Computed values

r²SCAN run on α-cristobalite GaPO4 (remark: signs depend on the cell's orientation) finished: ionic Pockels tensor component r63^ion = 0.55 pm/V, ionic Pockels tensor component r52^ion = 0.38 pm/V, ionic Pockels tensor component r41^ion = 0.17 pm/V
r²SCAN run on YAl3N4 (space group Cm) (remark: signs depend on the cell's orientation) finished: ionic Pockels tensor component r23^ion = -0.72 pm/V, ionic Pockels tensor component r42^ion = -0.10 pm/V, ionic Pockels tensor component r53^ion = -0.62 pm/V, ionic Pockels tensor component r33^ion = 1.03 pm/V, ionic Pockels tensor component r31^ion = -0.20 pm/V, ionic Pockels tensor component r11^ion = -0.42 pm/V
r²SCAN run on CdBeSe2 (space group I-42d) (remark: signs depend on the cell's orientation) finished: ionic Pockels tensor component r63^ion = -0.91 pm/V, ionic Pockels tensor component r41^ion = -0.02 pm/V
r2SCAN and r2SCAN+rVV10 run on AuPS2 (space group Pm) (remark: signs depend on the cell's orientation) finished: ionic Pockels tensor component r42^ion = -3.59 pm/V, ionic Pockels tensor component r31^ion = -0.37 pm/V, ionic Pockels tensor component r53^ion = -0.03 pm/V, ionic Pockels tensor component r11^ion = 0.31 pm/V, ionic Pockels tensor component r23^ion = -0.14 pm/V, ionic Pockels tensor component r62^ion = -0.33 pm/V
r²SCAN run on Ca2AsPO7 (space group Cm) (remark: signs depend on the cell's orientation) finished: ionic Pockels tensor component r31^ion = 0.90 pm/V, ionic Pockels tensor component r62^ion = 0.77 pm/V, ionic Pockels tensor component r21^ion = 0.68 pm/V, ionic Pockels tensor component r23^ion = -0.67 pm/V, ionic Pockels tensor component r53^ion = 0.39 pm/V, ionic Pockels tensor component r11^ion = 1.00 pm/V
r2SCAN and r2SCAN+rVV10 run on BaGa4Se7 (space group Pc) (remark: signs depend on the cell's orientation) finished: ionic Pockels tensor component r33^ion = -1.69 pm/V, ionic Pockels tensor component r23^ion = 0.98 pm/V, ionic Pockels tensor component r51^ion = 0.74 pm/V, ionic Pockels tensor component r13^ion = 0.71 pm/V, ionic Pockels tensor component r42^ion = 0.66 pm/V, ionic Pockels tensor component r53^ion = -1.03 pm/V
r²SCAN run on GaAlN2 (space group Pmc21) (remark: signs depend on the cell's orientation) finished: ionic Pockels tensor component r33^ion = 1.26 pm/V, ionic Pockels tensor component r13^ion = -0.67 pm/V, ionic Pockels tensor component r23^ion = -0.72 pm/V, ionic Pockels tensor component r51^ion = -0.44 pm/V, ionic Pockels tensor component r42^ion = -0.44 pm/V